Q: What does r2SCAN with HSE06 band edges give for C on the P site in GaAlP2 (I-42d, No. 122)?
A: The transition level above valence band (0/-1) is 0.08 eV and the transition level below conduction band (0/-1) is 2.20 eV.

Q: What does r2SCAN with hybrid band edges give for amorphous Ga0.5Zr0.5O1.5N0.17/GaN (remark: a learned potential made the glass)?
A: The hole barrier is 0.573 eV.

Task: estimate the r2SCAN+U shifted to the HSE06 gap result for n = 3 Ruddlesden-Popper Ca4Mn3O10.
Answer: refractive index at 589 nm (along a) 2.66, refractive index at 589 nm (along b) 2.65 and refractive index at 589 nm (along c) 2.57

Task: estimate the r2SCAN result for MgMnNi2C (P4/mmm, No. 123).
Answer: interband ε2 (3 eV) 9.9 and interband ε2 (5 eV) 6.9

Q: What does GFN1-xTB (tight binding) give for In4AlN5 (Imm2)?
A: The lowest optical phonon at the zone centre (negative if imaginary) is 60.62 cm⁻¹.

Q: What does r2SCAN give for TiCu2 (I4/mmm, No. 139)?
A: The resistivity times mean free path along worst axis is 48.7 ×10⁻¹⁶ Ω m².

Task: estimate the HSE06 result for As on the Si site adjacent to F at an interstitial site in low quartz (SiO2) (remark: the host may rearrange around As_Si–F_i(-2); F_i can rearrange into a lower defect).
Answer: binding energy (positive if they attract) (As_Si(-1) + F_i(-1) → As_Si–F_i(-2)) -0.47 eV

Task: estimate the r2SCAN result for TiTaMo2 (P4/mmm, No. 123) (remark: metallic, and in good metals electrons carry most of the heat).
Answer: bulk over shear modulus 6.55, longitudinal sound speed 4.83 km/s, transverse sound speed 1.72 km/s, mean sound speed 1.95 km/s, Debye temperature 230 K and minimum lattice thermal conductivity 0.72 W/(m K)